DFT results

| Formula | Symmetry | Method | Mobility of holes at 900 K by AMSET [cm²/(V s)] | Peak power factor with holes at 900 K by AMSET [μW/(cm K²)] | Seebeck coefficient with 10¹⁹ holes per cm³ at 900 K by AMSET [μV/K] | Peak figure of merit with holes at 900 K for an assumed lattice | Mobility of holes at 900 K by AMSET along the second-best axis [cm²/(V s)] | Rate at which polar phonons scatter holes in the pure crystal at 900 K [per ps] |
|---|---|---|---|---|---|---|---|---|
| tetragonal MgAl₂SiN₄ | I4̄2m | AMSET without the carriers' screening of phonons (r2SCAN's bands fitted to HSE06's, with spin-orbit coupling) | 1 | 6.7 | 647 | 0.54 | 1 | 402.9 |